| Formula | Symmetry | Case | Theory | Result |
|---|---|---|---|---|
| KLiAgCl3 | P21/m | - | r2SCAN+rVV10 shifted to the HSE06 gap | refractive index at 589 nm (nearly perpendicular to the bc plane) 1.73; refractive index at 589 nm (at 9° from c) 1.75; refractive index at 589 nm (along b) 1.76 |
| rhombohedral Ti3Pd2In2 | R-3m | - | r²SCAN | colour CIELAB (L*) 76; colour CIELAB (a*) 2; colour CIELAB (b*) 3; colour CIELAB (C*) 4 |
| hexagonal Er3CuGeS7 | P6_3 | evaluated at temperature T = 300 K | r²SCAN | lattice thermal conductivity 1.8 W/(m K); isotopically pure lattice thermal conductivity 1.9 W/(m K); lattice thermal conductivity in 100 nm grains 1.3 W/(m K); lattice thermal diffusivity 0.98 mm²/s; isochoric heat capacity 1.88 MJ/(m³ K); heat capacity weighted anharmonic linewidth percent of frequency 2.2 |
| orthorhombic InMoO4(100) surface | Cmmm | outermost layer O, subsurface InMoO2 | r2SCAN+U | surface energy 1.67 J/m² |
| Nd4Ni3O8 | I4/mmm | - | r2SCAN+U | hole mass (in the ab plane) 6.0 m_e |
| trigonal GeSn5C2 | P3m1 | - | GGA-PBEsol | formation energy 0.56 eV per atom |
| monoclinic As2SeS2(100) surface | C2/m | - | r2SCAN+rVV10 | surface ionization energy 5.54 eV |
| monoclinic Cs2Pt(CN)4Cl2 | C2/c | - | r²SCAN | electron effective mass 4.20 electron masses |